DFT results

HSE06 hybrid DFT gives Pb3Se2Te (space group P-3m1) a volume of the conventional unit cell of 186.2 Å³ and a number of formula units Z of 1.
r2SCAN+rVV10 predicts that MgK2SiTe4 (space group I-42m) has a unit cell volume (16 atoms) of 515.8 Å³.
MACE-MPA-0 (machine-learned potential) gives TiNiSi-type CoMnGe a unit cell volume of 158.0 Å³ and a number of atoms in the cell of 12.
HSE06+D3 predicts that Cu2RuTi8Te (space group P-1) has a unit cell volume (Z = 2) of 360.7 Å³ and a volume per atom of 15.03 Å³.
r2SCAN meta-GGA predicts that V2HgCeO8 (space group I-4m2) has a volume of the unit cell of 329.8 Å³ and a number of atoms in the cell of 24.
DFT (PBEsol) predicts that Cd3S2Se (space group P-3m1) has a cell volume (6 atoms) of 123.7 Å³.
r2SCAN meta-GGA predicts that Ti2MnN2 (space group P4/nmm) has a volume of the conventional unit cell (Z = 2) of 103.1 Å³.
DFT (PBEsol) gives CuCa2 (space group Pnma) a conventional cell volume (Z = 4) of 348.0 Å³ and a volume per atom of 29.00 Å³.
r2SCAN+rVV10 gives VPdK2Se4 (space group Fddd) a unit cell volume (Z = 8) of 1711 Å³.
DFT (PBE) predicts that Ga2InP3 (space group R3) has a unit cell volume (hexagonal axes, Z = 6) of 815.2 Å³.
PET-OMAD-S (machine-learned potential) gives Al4BNP4 (space group R3m) a cell volume V (hexagonal axes) of 492.5 Å³, a number of formula units Z of 3 and a volume per atom of 16.42 Å³.
DFT (PBE) gives SnSi3Ge4 (space group Cm) a unit cell volume of 381.2 Å³ and a number of formula units Z of 2.